Crystal, Symmetry, Case, Functional, Remark, Result
Mg2GeO4, Pnma, vacancy on the Ge sublattice, r2SCAN with HSE06 band edges, further charges may be stable, unpaired-electron count n_unp at a net charge of +2 0.00; unpaired-electron count n_unp at a net charge of +1 1; unpaired-electron count n_unp at a net charge of 0 2; unpaired-electron count n_unp at a net charge of -2 2; unpaired-electron count n_unp at a net charge of -3 1; unpaired-electron count n_unp at a net charge of -4 0.00
orthorhombic-I ZrO2, Pbca, "(112) surface, ending in O over 2 O", r2SCAN, -, computed Eg(surface) 3.95 eV
Ca2UCdO6, Fm-3m, -, MACE-MPA-0 (machine-learned potential), -, softest optical mode frequency at q = 0 (negative if unstable) -228.5 cm^-1
Sc5Co2Pt, I4/mcm, -, r2SCAN, -, magnetic moment at the Co site -0.66 Bohr magnetons
Ba2Ag8ZnHg, P-6m2, -, r2SCAN, -, softest optical mode frequency at q = 0 (negative if unstable) 43.63 cm^-1
NiAs-type BeTe, -, -, r2SCAN, -, average QTAIM charge of Be 1.46 e; average QTAIM charge of Te -1.46 e
α-GeTe, R3m, -, r2SCAN0, -, computed lowest direct bandgap 1.691 eV
FeTiSbO6, P-31c, -, r2SCAN+U, -, enthalpy of formation -2.12 eV/atom
BaCdPoO, P63mc, -, HSE06, -, computed band gap Eg 1.56 eV
LaCoAg, Pmma, -, r2SCAN with spin–orbit coupling, -, μ_orb of Co (spins ∥ b) 0.064 Bohr magnetons; cobalt orbital moment m_orb for S ∥ c 0.065 Bohr magnetons
ZrAgGa2, P4/mmm, -, PBEsol, -, softest optical mode frequency at q = 0 (negative if unstable) 95.21 cm^-1; basal-plane ρe-ph at 300 K 18.92 micro-ohm cm; phonon resistivity ρph parallel to c at T = 300 K 11.65 micro-ohm cm; λe-ph 0.300; electron mean free path λ (300 K) 10.25 nm
spinel CuIn5S8, -, -, r2SCAN, -, average self-force constant of Cu 39 N/m; average self-force constant of In 128 N/m; average self-force constant of S 122 N/m
SrCuF4, I4/mcm, -, Boltzmann equation in the hybrid HSE06, without scattering by spins, "HSE06 Boltzmann-transport lattice thermal conductivity anisotropy (highest/lowest direction) at 300 K 1.08; κL along the lowest-κ direction at 300 K (HSE06, BTE) 3.52 W m⁻¹ K⁻¹; average lattice thermal conductivity at 300 K from the Boltzmann transport equation (HSE06) 3.61 W m⁻¹ K⁻¹; average lattice thermal conductivity at 300 K for a grain size of 50 nm (HSE06) 2.3 W m⁻¹ K⁻¹"
tetragonal CdP2, -, "substitutional C on the P site, 8b site (0.02, 0.02, 0.63), under growth conditions most favorable to the defect", r2SCAN with HSE06 band edges, -, formation energy at the VBM for charge state +1 2.12 eV; formation energy at the VBM for charge state 0 2.59 eV; formation energy at the VBM for charge state -1 3.21 eV
Bi2Sn2Te5, P-3m1, evaluated at temperature T = 300 K, r2SCAN+rVV10, -, cubic-to-harmonic force ratio in percent at classical thermal displacements 23; 4ph percentage of the scattering rate of heat-carrying modes 12; percent of lattice heat conduction due to interband phonon tunneling 20
(110) Ta3MnRu2 surface, P4/mmm, film 6.4 angstroms in thickness, HSE06, -, "near-Fermi-level density of states (DOS, window half-width ≈ 0.2 eV) 0.587 states/eV per atom"
La2Pt3SnGe4, P-4m2, -, r2SCAN, -, bare Drude plasma energy 3.83 eV; lowest bare plasma energy over all polarisations 2.22 eV; lowest plasmon frequency 14.10 eV; solar absorptivity of the opaque material 44 %; daylight transmission at 10 nm thickness 25 %; bandwidth of hyperbolic dispersion 0.00 eV
CmSi2, I41/amd, "(112) surface, ending in Si over Cm", r2SCAN, -, site-projected moment inside the spheres of the Cm atoms nearest the surface 6.81 Bohr magnetons
HoNi2Si2, I4/mmm, -, r2SCAN, -, PDOS(EF) of holmium 5d orbitals per eV per atom of Ho 0.66; PDOS(EF) of nickel 3d orbitals per eV per atom of Ni 0.73; PDOS(EF) of silicon 3p orbitals per eV per atom of Si 0.32
La2Sb, I4/mmm, -, r2SCAN+rVV10, -, first-neighbor distance r(La–La) 3.25 Å; distance between the nearest lanthanum and antimony atoms 3.36 Å
PtS6F2, C2/m, -, optB88-vdW, -, average electron effective mass 1.02 m0
Cd2P2O7·2H2O, P-1, -, r2SCAN, -, me* at 7° from the (100) plane normal 0.46 m0; electron effective mass along a direction 9° from [011] 0.47 m0; electron effective mass along a direction 12° from [01−1] 0.50 m0
Ba7Nb3O15, P1, -, r2SCAN, -, ratio of bulk to shear moduli (K/G) 2.74; speed of longitudinal sound waves 4.42 km/s; shear-wave speed cs 2.19 km/s; mean sound speed 2.46 km/s; ΘD 286 K; minimum lattice thermal conductivity κ_min 0.75 W m⁻¹ K⁻¹
(001) HfB12 surface, Fm-3m, film 7.3 angstroms in thickness, TM, -, "near-Fermi-level density of states (DOS, window half-width ≈ 0.2 eV) 0.215 states/eV per atom"
Sc2Se2Te, Immm, -, HISS, -, computed band gap Eg 1.90 eV
In2AlF5, P4/mmm, -, r2SCAN, -, hull distance 92 meV/atom; E_coh per atom 4.38 eV/atom; crystallographic density Dx 4.05 g/cm3
YScRuRh, F-43m, -, r2SCAN, -, plasma energy 5.90 eV; RMS Fermi velocity 7.32 ×10⁵ m/s; figure of merit ρ0λ 10.6 ×10⁻¹⁶ Ω m²
NbCo4Ti5, P4/mmm, -, WC, -, "near-Fermi-level density of states (DOS, window half-width ≈ 0.2 eV) 1.020 states/eV per atom; spin polarization ratio near the Fermi energy 11.72 %; maximum site-projected spin moment 0.886 Bohr magnetons"
Ba3FeTiN4, C2/m, -, r2SCAN, -, mean atomic volume 19.9 Å3/atom
La2Pt2O7, Fd-3m, -, r2SCAN, -, elastic shear modulus 78.1 GPa; Young's modulus of elasticity 206 GPa; Poisson's ratio 0.32; crystallographic density Dx 8.85 g/cm3; bulk modulus 192 GPa; universal elastic anisotropy (AU) 0.22
Rb2VMnF6, Fm-3m, -, HSE06, -, softest optical mode frequency at q = 0 (negative if unstable) 91.83 cm^-1
Y4ScS7, Cm, -, r2SCAN, -, real permittivity ε′ at 633 nm 4.6; imaginary part of the relative permittivity at 633 nm 0.91